With r2SCAN+rVV10, we obtain for the NiAl(110)/N-terminated tungsten carbide-structured TaN(0001) interface an interface separation energy of 3.74 J/m2, a W<sub>adh</sub> (upper limit 2 × metal surface energy) of 3.74 J/m2, a wetting angle of 29 degrees and an interface distance d<sub>int</sub> of 1.49 Å. With r2SCAN+rVV10, we obtain for C<sub>19</sub>H<sub>16</sub>F<sub>4</sub>O [No. 2] a mean C Bader volume of 9.6 Å^3, a mean H Bader volume of 6.7 Å^3, a mean O Bader volume of 13.3 Å^3 and a mean F Bader volume of 15.7 Å^3. Calculations on Sr<sub>2</sub>RhZn<sub>3</sub>Sn<sub>4</sub> [No. 115] with r2SCAN yield an absorptive part ε<sub>2</sub> of the interband dielectric function averaged from 800 to 2500 nm of 30. Calculations on CrSn<sub>3</sub>Se<sub>6</sub> [No. 146] with r2SCAN+rVV10 yield a Cr-site V<sub>zz</sub> of -0.70 ×10²¹ V/m², an EFG asymmetry parameter η at the Cr site of 0.00, an absolute value of eQV_zz/h at the chromium nucleus of 2.54 MHz and a highest Cr NQR frequency of 1.27 MHz. Calculations on RbV2MoO8 [P-1] with r2SCAN+U yield a VB1–VB2 splitting in the spin channel of the VBM of 1.30 eV. With r2SCAN, we obtain for Li<sub>3</sub>FeCr<sub>2</sub>O<sub>6</sub> [No. 12] a compression modulus of 136 GPa. Calculations on the Gd<sub>2</sub>W<sub>4</sub>O<sub>15</sub> (010) surface [No. 2] (top layer O, then O and W) with r2SCAN yield a filled surface-state level above E<sub>v</sub> of 0.77 eV and a mean tensile surface stress (τ<sub>11</sub> + τ<sub>22</sub>)/2 of -0.2 N/m. Calculations on Na<sub>6</sub>InF<sub>12</sub> [No. 148] with r2SCAN yield a magnetic moment of 0.16 μ_B/atom. With r2SCAN+rVV10, we obtain for AuIn<sub>2</sub>Te<sub>4</sub> [No. 156] a minimum Au–Te interatomic distance of 2.67 Å and a minimum In–Te interatomic distance of 2.76 Å. With HSE06, we obtain for a (110) film of TiPt2Al (about 8 Å thick, with In for the outermost Al) a calculated E<sub>g</sub> of 0.00 eV. Calculations on the Sb<sub>2</sub>Te<sub>3</sub>(0001) [R-3m]/RaF<sub>2</sub>(111) [Fm-3m] heterojunction with r2SCAN+rVV10 with HSE06 band edges yield a valence band offset of the film with respect to the substrate of 3.86 eV and a conduction band offset of the film with respect to the substrate of -3.73 eV. With r2SCAN, we obtain for La<sub>3</sub>CuSi<sub>2</sub> [No. 62] a minimum Cu–Si interatomic distance of 2.52 Å, a minimum La–Cu interatomic distance of 3.05 Å and a minimum La–Si interatomic distance of 3.11 Å. Calculations on Fr<sub>2</sub>LiHoBr<sub>6</sub> [No. 225] with r2SCAN+rVV10 shifted to the HSE06 gap yield an optical absorption edge at 10 μm⁻¹ (direct transitions only) of 5.77 eV, an α<sub>dir</sub>(589 nm) of 0.00 per μm and a limiting efficiency of a 0.5-micrometre-thick solar cell based on the direct absorption spectrum of 0.0 %. Calculations on SrLaCuTe2S [Cmcm] with r2SCAN+rVV10 yield an E_above_hull of 84 meV per atom, a cohesive energy of the solid of 4.67 eV atom⁻¹, a ρ of 5.72 g/cm3 and a formation enthalpy with spin-orbit coupling of -1.603 eV atom⁻¹. With r2SCAN, we obtain for Mn2Ge [P63/mmc] a magnetic moment of 0.00 μ_B/atom. Calculations on C<sub>6</sub>H<sub>6</sub>N<sub>4</sub> [No. 14] with r2SCAN+rVV10 yield a shear modulus of 7.8 GPa, a Young's modulus (Y) of 20.4 GPa, a negative ratio of transverse to axial strain of 0.30, a ρ of 1.48 g/cm3, an inverse volume compressibility of 11.5 GPa and an elastic anisotropy index Aᵁ of 11. With r2SCAN, we obtain for Zr<sub>6</sub>PdSb<sub>2</sub> [No. 189] a mean Zr Bader volume of 18.3 Å^3, a mean Pd Bader volume of 26.3 Å^3 and a mean Sb Bader volume of 31.0 Å^3. Calculations on La2ZnBi4 [P-4m2] with r2SCAN+rVV10 yield a volume of 30.4 A^3/atom. Calculations on GeSi<sub>5</sub> [No. 44] (under uniaxial strain of -1.5% in the [010] direction) with Tersoff (force field) yield a strain energy of 2.029 meV per atom and a uniaxial stress (tension positive) of -2.098 GPa. With r2SCAN+rVV10, we obtain for C<sub>10</sub>H<sub>7</sub>BF<sub>2</sub>N<sub>2</sub>O<sub>2</sub> [No. 2] an O 2p PDOS per atom integrated over occupied states of 4.3, a mean energy of the filled oxygen 2p states measured from the valence band edge of -5.27 eV, a N 2p PDOS per atom integrated over occupied states of 3.5, a mean energy of the filled nitrogen 2p states measured from the valence band edge of -4.75 eV, a F 2p PDOS per atom integrated over occupied states of 5.5 and a mean energy of the filled fluorine 2p states measured from the valence band edge of -4.90 eV. With r2SCAN, we obtain for ordered ZrNbAl<sub>0.75</sub>Ga<sub>0.25</sub> [No. 38] a formation energy from the elements of -0.39 eV atom⁻¹. Calculations on the Zr<sub>7</sub>WN<sub>8</sub> (100) surface [No. 225] with the study of adsorption in HSE06 (starting from r2SCAN's structures) yield a HSE06-calculated hydrogen adsorption energy ΔE_H of -0.99 eV. Calculations on ordered K<sub>0.5</sub>Na<sub>0.5</sub>CaBr<sub>3</sub> [No. 146] with r2SCAN+rVV10 yield a m<sub>e</sub>* in the ab plane of 0.36 m₀ and an effective electron mass in the c direction of 0.41 m₀. With r2SCAN+rVV10, we obtain for CsTlCaCl6 [P312] a Ca-site V<sub>zz</sub> of 0.39 ×10²¹ V/m², an EFG asymmetry parameter η at the Ca site of 0.00, an absolute value of eQV_zz/h at the calcium nucleus of 0.384 MHz, a highest Ca NQR frequency of 0.082 MHz, a Cl-site V<sub>zz</sub> of 12.3 ×10²¹ V/m² and an EFG asymmetry parameter η at the Cl site of 0.32. Calculations on AgMnCrCl6 [P-31c] with r2SCAN+U yield a minimum Cr–Cl interatomic distance of 2.37 Å, a minimum Mn–Cl interatomic distance of 2.53 Å and a minimum Ag–Cl interatomic distance of 2.76 Å. With r2SCAN, we obtain for Sr<sub>2</sub>Pd<sub>4</sub>In<sub>3</sub>Sn [No. 115] a minimum Pd–In interatomic distance of 2.66 Å, a minimum Pd–Sn interatomic distance of 2.71 Å and a minimum Sr–Pd interatomic distance of 3.44 Å. Calculations on 121Sb Mössbauer spectroscopy of SrAgSbSe<sub>3</sub> [No. 11] with r2SCAN+rVV10 yield a Sb isomer shift relative to InSb of -8.20 mm/s, an e²qQ for Sb of 2.98 mm/s, a Sb-site V<sub>zz</sub> of -6.80 ×10²¹ V/m² and an EFG asymmetry parameter η at the Sb site of 0.04. Calculations on TlAgScBr<sub>6</sub> [No. 5] with r2SCAN+rVV10 yield an electron effective mass m* of 3.80 m₀. Calculations on BiSiTe3 [R-3] (temperature: 600, bands: hse06, carriers: holes, doping: 19) with strained cells' stresses (r2SCAN+rVV10) yield a P-wave modulus M as provided to AMSET of 41 GPa. With r2SCAN+U, we obtain for Ni<sub>2</sub>MoO<sub>5</sub> [No. 40] a ρ of 5.25 g/cm3 and an E<sub>hull</sub> (compound itself excluded from the hull) of 138 meV per atom. Calculations on trigonal CaCePd2P2 [P-3m1, trigonal] with HSE06 yield a calculated E<sub>g</sub> of 0.00 eV. Calculations on Sr2Cu6Ge2P3 [I4/mmm] with r2SCAN yield a minimum Cu–P interatomic distance of 2.42 Å, a minimum Cu–Ge interatomic distance of 2.44 Å and a minimum Sr–P interatomic distance of 3.15 Å.